Simulation summary

Crystal	Space group	Theory	Result
V5P3	P63/mcm	r²SCAN	energy above the ground-state hull 63 meV per atom; atomisation energy per atom 5.04 eV/atom; electronic DOS g(E<sub>F</sub>) 0.78 per eV per atom; bare Sommerfeld coefficient 14.72 mJ/(mol K²); mass density 5.81 g/cm³
MnAl2	P4/mmm	PBEsol+DMFT	Sommerfeld coefficient γ 19.083 mJ/(mol K²)
MgPdPt<sub>2</sub>B	P4/mmm	r²SCAN	energy above the ground-state hull 99 meV per atom; atomisation energy per atom 5.19 eV/atom; electronic DOS g(E<sub>F</sub>) 0.48 per eV per atom; bare Sommerfeld coefficient 5.70 mJ/(mol K²); mass density 12.15 g/cm³; ΔH<sub>f</sub> (incl. SOC) -0.497 eV/atom
K<sub>2</sub>NaSnAs<sub>2</sub>	Ibam	r2SCAN+rVV10	energy above the ground-state hull 83 meV per atom; atomisation energy per atom 2.60 eV/atom; electronic DOS g(E<sub>F</sub>) 0.26 per eV per atom; bare Sommerfeld coefficient 3.66 mJ/(mol K²); mass density 3.44 g/cm³; ΔH<sub>f</sub> (incl. SOC) -0.502 eV/atom
A-site-ordered perovskite SrCu<sub>3</sub>Ti<sub>4</sub>O<sub>12</sub>	-	r²SCAN	phonon entropy at 50 K 16 J/(mol K); phonon entropy at 100 K 74 J/(mol K); phonon entropy at 200 K 226 J/(mol K); phonon entropy at 298 K 364 J/(mol K); phonon entropy at 600 K 666 J/(mol K); phonon entropy at 1000 K 910 J/(mol K)
NiCu5	Cm	r²SCAN	energy above the ground-state hull 28 meV per atom; atomisation energy per atom 3.99 eV/atom; electronic DOS g(E<sub>F</sub>) 0.45 per eV per atom; bare Sommerfeld coefficient 6.36 mJ/(mol K²); mass density 9.26 g/cm³
LaRuGeSi	P2<sub>1</sub>/m	r²SCAN	energy above the ground-state hull 0.0 meV per atom; atomisation energy per atom 5.60 eV/atom; electronic DOS g(E<sub>F</sub>) 0.38 per eV per atom; bare Sommerfeld coefficient 3.64 mJ/(mol K²); mass density 7.18 g/cm³
PtGeO<sub>4</sub>	C2/m	r2SCAN+rVV10	phonon entropy at 50 K 6.0 J/(mol K); phonon entropy at 100 K 20.4 J/(mol K); phonon entropy at 200 K 55.2 J/(mol K); phonon entropy at 298 K 90.6 J/(mol K); phonon entropy at 600 K 175.8 J/(mol K); phonon entropy at 1000 K 247.2 J/(mol K)